First-principles data

Sr3AsCl3 (#221) / r²SCAN + SOC / SO split-off energy 0.19 eV / hole-band spin splitting 0.00 meV / spin-splitting parameter α of the valence band 0.00 eV Å / conduction-band split-off energy 0.00 eV / spin splitting of the conduction band 0.00 meV
RbAg3TiSe4 (#215) / r²SCAN + SOC / SO split-off energy 0.051 eV / hole-band spin splitting 0.00 meV / spin splitting of the conduction band 0.00 meV
Sr8P5Cl (#82) / r²SCAN + SOC / SO split-off energy 0.056 eV / hole-band spin splitting 0.00 meV / spin splitting of the conduction band 0.00 meV
Li6O(PO4)Cl (F-43m) / r²SCAN + SOC / SO split-off energy 0.043 eV / hole-band spin splitting 0.00 meV / spin splitting of the conduction band 0.00 meV
TiRuTe (F-43m) / r²SCAN + SOC / SO split-off energy 0.15 eV / hole-band spin splitting 0.00 meV / spin splitting of the conduction band 0.00 meV